Simulation summary

At the r²SCAN+rVV10 level, Sr₂Ga₂S₅ (P-3m1) shows a r2SCAN-BTE κl ∥ a at 300 K of 6.76 W/m·K, a BTE-calculated b-direction phonon thermal conductivity κph at 300 K in r2SCAN of 6.76 W/m·K, a c-axis lattice thermal conductivity at 300 K from the Boltzmann transport equation with r2SCAN of 1.37 W/m·K, a mean free path above which phonons carry half of the heat at 300 K (Boltzmann transport, r²SCAN) of 26.9 nm, an average LTC at 300 K excluding isotope scattering, from r2SCAN Boltzmann transport calculations of 5.01 W/m·K and a four-phonon scattering rate of heat-carrying phonons normalized to their total rate at 300 K (Boltzmann equation, r2SCAN functional) of 8.5 %.

According to r²SCAN+U+rVV10, V₂OCl₄ (P-1) has a max. atomic moment of 2.41 μB, a magnetization of 0.30 T and a ferromagnetic stabilization energy relative to the lowest competing magnetic order of 11 meV per magnetic atom.

According to r2SCAN meta-GGA, AgInZrS₄ (Imma) (evaluated at temperature T = 300 K) has a cubic-to-harmonic force ratio in percent at classical thermal displacements of 22, a percent of heat-carrying phonon scattering due to four-phonon processes of 17 and a coherences' conductivity κC as a percentage of total lattice thermal conductivity of 20.

At the rev-vdW-DF2 level, a nanosheet of CaTlSCl (two monolayers in the same orientation, thallium above sulfur) (remark: doubtful) shows an E_vac − E_VBM of 7.10 eV.

According to r²SCAN+rVV10 shifted to the HSE06 gap, CeAg2HgCl8 (P2/m) has a refractive index at 589 nm for light polarized along b of 2.37, a real part of the refractive index at 589 nm with the electric field 41° off the a axis of 2.54 and a principal refractive index at 589 nm (axis inclined 44° to c) of 2.90.

At the r2SCAN meta-GGA level, La3ZnO (Imma) shows a spread of the SC gap Δ(k) over the FS (r2SCAN, incl. any SOC correction) of 64 %, a clean-limit London penetration depth (r2SCAN, with any spin-orbit correction) of 88 nm, a clean-limit coherence length (r2SCAN, with any SOC correction) of 114 nm, a product λ⟨ω²⟩ of EPC constant and mean square phonon frequency in r2SCAN, with any SOC correction of 142 meV² and a logarithmic average phonon frequency ω_log in r2SCAN, including any spin-orbit correction of 7.5 meV.

At the r2SCAN meta-GGA level, CaGa₂P₂ (P6₃/mmc) shows a K0 of 71 GPa.

At the HSE06 hybrid DFT level, Sr incorporated on the Si site in glassy Si₃N₄ (remark: this method failed its lab check in oxides; a learned potential made the glass) shows a standard deviation over sites of the -1/-2 transition level above the valence band edge of 0.34 eV and a standard deviation over sites of the 0/-2 transition level above the valence band edge of 0.56 eV.

According to r2SCAN meta-GGA, Ti4VMn (C2/m) has a vanadium site moment of 1.49 μB and a manganese site moment of -3.34 μB.

At the GGA-PBEsol level, kesterite Ag₂ZnGeS₄ (I-4) (remark: doubtful) shows a relative permittivity εr (electronic contribution, averaged over directions) of 8.085 and a n∞ (orientational average) of 2.844.

According to r²SCAN+rVV10, recoil-free γ-ray resonance absorption by antimony-121 in MnIn₂SbSe₆ (C2/c) has a δ(Sb) relative to InSb of -7.11 mm/s, a quadrupole coupling eQV_zz at the Sb site of -0.55 mm/s, an EFG tensor eigenvalue Vzz for Sb of 1.26 ×10²¹ V/m² and an EFG asymmetry parameter η at the Sb site of 0.32.

At the r2SCAN meta-GGA level, NaEuPd₄ (F-43m) shows an ε″ (interband, 3 eV) of 8.4 and an ε″ (interband, 5 eV) of 5.0.